GaCoMn (No. 107), start: r²SCAN
functional: G₀W₀@r2SCAN
G0W0 electron lifetime at 2 eV: 9.5 fs
G0W0 electron inelastic scattering length at 2 eV: 2.7 nm
τ_h at 2 eV (G₀W₀): 10.7 fs
G0W0 hole inelastic mean free path at 2 eV: 1.8 nm
G0W0 electron inelastic scattering length at 5 eV: 1.4 nm
single-shot GW IMFP of majority-spin electrons divided by that of minority-spin electrons at 2 eV: 7.5

ScCu3 (Pmmn), start: r²SCAN
functional: G₀W₀@r2SCAN
G0W0 electron lifetime at 2 eV: 7.2 fs
G0W0 electron inelastic scattering length at 2 eV: 1.9 nm
τ_h at 2 eV (G₀W₀): 13.0 fs
G0W0 hole inelastic mean free path at 2 eV: 2.2 nm
G0W0 electron inelastic scattering length at 5 eV: 0.54 nm

PdVTi2 (No. 123), start: r²SCAN
functional: G₀W₀@r2SCAN
G0W0 electron lifetime at 2 eV: 5.0 fs
G0W0 electron inelastic scattering length at 2 eV: 1.2 nm
τ_h at 2 eV (G₀W₀): 2.6 fs
G0W0 hole inelastic mean free path at 2 eV: 0.9 nm
G0W0 electron inelastic scattering length at 5 eV: 0.6 nm

Zn2Au (No. 139)
functional: G₀W₀@r2SCAN
G0W0 electron lifetime at 2 eV: 18.3 fs
G0W0 electron inelastic scattering length at 2 eV: 20.5 nm
G0W0 electron inelastic scattering length at 5 eV: 5.8 nm
τ_h at 2 eV (G₀W₀): 12.0 fs
G0W0 hole inelastic mean free path at 2 eV: 14.3 nm